SG4 gives Ca2AuN [Cmcm] a formation energy per atom of -0.7 eV/atom.

r2SCAN+rVV10 with HSE06 band edges predicts that interstitial K in K2Te [Fm-3m] has a charge-state transition level (1+/0) referenced to the VBM of 2.85 eV and a charge-state transition level (1+/0) under the CBM of 0.14 eV.

DFT-PBEsol gives Y3GaO6 [Cmc21] ((001) in-plane biaxial strain of +2%) an effective mass of electrons of 0.45 m_e.

r2SCAN+rVV10 gives C8H4N8Tl2 [C2/c] a hydrostatic pressure coefficient of the energy gap of -77.7 meV/GPa, a calculated derivative of the band gap with respect to ln V of 1.34 eV, a calculated change in the smallest direct energy gap per unit volumetric strain of 1.52 eV and a bulk modulus B of 17.3 GPa.

r2SCAN+U gives BaAgNiF6 [C2] a shear modulus of 11.8 GPa, an elastic modulus (E) of 33.1 GPa, a Poisson's ratio σ of 0.41, a crystal density of 4.64 g/cm3, a bulk modulus B of 57.5 GPa and an AU of 12.

DFT-PBEsol predicts that Pt4Ni5 [I4/mmm] has an atomic volume of 13 Å3/atom.

DFT-r2SCAN predicts that MnGaSi [Pnma] has a calculated direct band gap of 0.822 eV.

DFT-r2SCAN predicts that BaAg2GaSn [Imm2] has an atomic volume of 25 Å3/atom.

r2SCAN+rVV10 gives TlCa2BiCl8 [P2/m] an energy above the convex hull of 69 meV per atom, an E_coh per atom of 3.62 eV/atom, a crystal density of 3.62 g/cm3 and a formation energy E_f calculated with spin–orbit coupling (SOC) of -1.913 eV/atom.

r2SCAN+rVV10 gives La2ZnS4 [Pnma] (at T = 300 K) a κ_lat of 2.2 W/mK, an isotopically pure lattice thermal conductivity of 2.2 W/mK, a κL at 100 nm grain size of 1.4 W/mK, a thermal diffusivity α (lattice only) of 1.5 mm²/s, a constant-volume heat capacity of 1.42 MJ/(m³ K) and an anharmonic phonon line width in % of frequency (heat-capacity-weighted average) of 2.3.

r2SCAN+rVV10 gives Rb3CaHg2Br9 [P-3m1] an atomic volume of 34 Å3/atom.

r2SCAN+U+rVV10 predicts that Cu3(TeO3)2Br2 [C2/m] has an energy above the convex hull of 12 meV per atom, a crystal density of 5.17 g/cm3 and a formation energy E_f calculated with spin–orbit coupling (SOC) of -0.889 eV/atom.